Calculated properties

Formula & Space group & Functional & Result \\
\hline
ZnMn4O8 & R-3m & r²SCAN+U & electron density of states mass 12 m_e; effective density of conduction states at 300 K 1e+21 per cm³; distance to the next conduction band of its spin 0.01 eV; hole mass 1.5 m_e; hole density of states mass 5.5 m_e; effective density of valence states at 300 K 3.2e+20 per cm³ \\
K3TlPa2Se6 & C2/m & r²SCAN+rVV10 & electron density of states mass 9.4 m_e; effective density of conduction states at 300 K 7.3e+20 per cm³; distance to the next conduction band of its spin 0.06 eV; hole density of states mass 19 m_e; effective density of valence states at 300 K 2.2e+21 per cm³; distance to the next valence band of its spin 0.06 eV \\
C15H14N4O & P21 & r²SCAN+rVV10 & electron density of states mass 5.8 m_e; effective density of conduction states at 300 K 3.5e+20 per cm³; distance to the next conduction band 0.10 eV; hole mass 2.9 m_e; hole density of states mass 3.3 m_e; effective density of valence states at 300 K 1.5e+20 per cm³ \\
Na3La2HoSe6 & C2/m & r²SCAN+rVV10 & electron density of states mass 1.4 m_e; effective density of conduction states at 300 K 4e+19 per cm³; distance to the next conduction band 0.27 eV; hole mass 1.3 m_e; hole density of states mass 3.7 m_e; effective density of valence states at 300 K 1.8e+20 per cm³ \\
Cu3VTe3S & R3m & r2SCAN & electron density of states mass 4.3 m_e; effective density of conduction states at 300 K 2.3e+20 per cm³; distance to the next conduction band 0.00 eV; hole mass 0.44 m_e; hole density of states mass 0.43 m_e; effective density of valence states at 300 K 7.2e+18 per cm³ \\
Sn(AsO4)F & Pnma, no. 62 & r2SCAN & electron density of states mass 0.38 m_e; effective density of conduction states at 300 K 6e+18 per cm³; distance to the next conduction band 2.08 eV; hole mass 3.8 m_e; hole density of states mass 4.3 m_e; effective density of valence states at 300 K 2.2e+20 per cm³ \\
Rb2Li2PuO4 & C2/m, no. 12 & r2SCAN & electron density of states mass 19 m_e; effective density of conduction states at 300 K 2e+21 per cm³; distance to the next conduction band of its spin 0.00 eV; hole mass 27 m_e; hole density of states mass 20 m_e; effective density of valence states at 300 K 2.2e+21 per cm³ \\
TlAlF4 & I4/mcm & r2SCAN & electron density of states mass 1.3 m_e; effective density of conduction states at 300 K 3.7e+19 per cm³; distance to the next conduction band 0.00 eV; hole mass 1.6 m_e; hole density of states mass 4.0 m_e; effective density of valence states at 300 K 2e+20 per cm³ \\
CaTi5O11 & Pnma & r2SCAN & electron density of states mass 5.8 m_e; effective density of conduction states at 300 K 3.5e+20 per cm³; distance to the next conduction band 0.00 eV; hole mass 6.5 m_e; hole density of states mass 11 m_e; effective density of valence states at 300 K 8.9e+20 per cm³ \\
Na2GaPuBr6 & R3, no. 146 & r²SCAN+rVV10 & electron density of states mass 16 m_e; effective density of conduction states at 300 K 1.7e+21 per cm³; distance to the next conduction band of its spin 0.00 eV; distance to the conduction bottom of the other spin 1.66 eV; hole density of states mass 23 m_e; effective density of valence states at 300 K 2.8e+21 per cm³ \\
Sr3VN3 & P63/m & r2SCAN & electron density of states mass 4.0 m_e; effective density of conduction states at 300 K 2e+20 per cm³; distance to the next conduction band 0.81 eV; hole mass 2.6 m_e; hole density of states mass 12 m_e; effective density of valence states at 300 K 1e+21 per cm³ \\
Cs2GdTbTe4 & P-3m1, no. 164 & r²SCAN+rVV10 & electron density of states mass 1.0 m_e; effective density of conduction states at 300 K 2.5e+19 per cm³; distance to the next conduction band of its spin 0.01 eV; hole mass 0.67 m_e; hole density of states mass 1.9 m_e; effective density of valence states at 300 K 6.5e+19 per cm³ \\
K2LiAsO4 & C2/m, no. 12 & r2SCAN & electron density of states mass 0.51 m_e; effective density of conduction states at 300 K 9.2e+18 per cm³; distance to the next conduction band 1.52 eV; hole mass 14 m_e; hole density of states mass 11 m_e; effective density of valence states at 300 K 9e+20 per cm³ \\
glaserite-type K3YV2O8 & - & r2SCAN & electron density of states mass 2.8 m_e; effective density of conduction states at 300 K 1.2e+20 per cm³; distance to the next conduction band 0.00 eV; hole mass 3.4 m_e; hole density of states mass 9.6 m_e; effective density of valence states at 300 K 7.4e+20 per cm³ \\
NaScW2O8 & P2/c, no. 13 & r2SCAN & electron density of states mass 4.6 m_e; effective density of conduction states at 300 K 2.5e+20 per cm³; distance to the next conduction band 0.15 eV; hole mass 4.5 m_e; hole density of states mass 7.6 m_e; effective density of valence states at 300 K 5.2e+20 per cm³ \\
LiHfPdIn & F-43m, no. 216 & r2SCAN & electron density of states mass 2.3 m_e; effective density of conduction states at 300 K 9e+19 per cm³; distance to the next conduction band 1.28 eV; hole mass 0.56 m_e; hole density of states mass 3.0 m_e; effective density of valence states at 300 K 1.3e+20 per cm³ \\